DFT results

BaCaAl4O8 (Imm2) by HSE => electronic permittivity 2.83, refractive index 1.68, birefringence 0.016, reflectance below the gap 0.065, electronic polarisability 16.6 Å³ per formula unit
KZn(BH4)Cl2 (P21/m) by r²SCAN (remark: has imaginary modes) => electronic permittivity 2.48, refractive index 1.57, birefringence 0.036, reflectance below the gap 0.050, electronic polarisability 12.3 Å³ per formula unit, highest polar longitudinal frequency 2559 cm-1
Ca2NiF6 (P42/mnm) by HSE => electronic permittivity 2.09, refractive index 1.44, birefringence 0.029, reflectance below the gap 0.033, electronic polarisability 8.07 Å³ per formula unit
Ra2LuTaO6 (P-3m1) by PBE0 => electronic permittivity 4.01, lowest optical vibration at Γ 12 cm⁻¹, highest vibration at Γ, with the longitudinal shift 845 cm⁻¹
Li2TeO4 (P4122) by r²SCAN => electronic permittivity 3.16, ionic permittivity 5.49, refractive index 1.78, birefringence 0.031, reflectance below the gap 0.078, electronic polarisability 7.55 Å³ per formula unit
La2ReO5 (I4/m) by r²SCAN => electronic permittivity 4.94, ionic permittivity 15.2, refractive index 2.22, birefringence 0.027, reflectance below the gap 0.144, electronic polarisability 16.3 Å³ per formula unit
YAlGeO5 (Pbam) by HSE => electronic permittivity 3.52, refractive index 1.88, birefringence 0.049, reflectance below the gap 0.093, electronic polarisability 9.22 Å³ per formula unit
KTbP4O12 (P21) by HSE => electronic permittivity 2.52, refractive index 1.59, birefringence 0.018, reflectance below the gap 0.052, electronic polarisability 19.1 Å³ per formula unit
KNd2NbO6 (C2/m) by r²SCAN => electronic permittivity 3.87, ionic permittivity 9.59, refractive index 1.97, birefringence 0.038, reflectance below the gap 0.106, electronic polarisability 17.7 Å³ per formula unit
CsAgF3 (I4/mcm) by PBEsol+U => electronic permittivity 5.17, ionic permittivity 4.76, refractive index 2.27, birefringence 0.808, reflectance below the gap 0.151, electronic polarisability 12.4 Å³ per formula unit
Ca2GaRhO5 (Cmc21) by r²SCAN => electronic permittivity 4.95, ionic permittivity 9.26, refractive index 2.22, birefringence 0.330, reflectance below the gap 0.144, electronic polarisability 14.3 Å³ per formula unit
arcanite (K2SO4) by r²SCAN => electronic permittivity 2.28, ionic permittivity 3.94, refractive index 1.51, birefringence 0.006, reflectance below the gap 0.041, electronic polarisability 7.67 Å³ per formula unit; vs experimental value: refractive index = 1.4947 (arcanite, at 589 nm), size of the birefringence = 0.004
Sr3CaTe4 (Cmmm) by r2SCAN and r2SCAN+rVV10 => electronic permittivity 5.51, ionic permittivity 5.10, refractive index 2.35, birefringence 0.001, reflectance below the gap 0.162, electronic polarisability 41.0 Å³ per formula unit
LaYF6 (P42/m) by r²SCAN => electronic permittivity 2.46, refractive index 1.57, birefringence 0.005, reflectance below the gap 0.049, electronic polarisability 9.12 Å³ per formula unit, highest polar longitudinal frequency 540 cm-1
GaPSe3S (P1) by r2SCAN and r2SCAN+rVV10 => electronic permittivity 6.35, ionic permittivity 2.70, refractive index 2.52, birefringence 0.097, reflectance below the gap 0.186, electronic polarisability 22.8 Å³ per formula unit
Ag2PtF8 (C2/m) by HSE => electronic permittivity 3.42, refractive index 1.85, birefringence 0.352, reflectance below the gap 0.089, electronic polarisability 16.1 Å³ per formula unit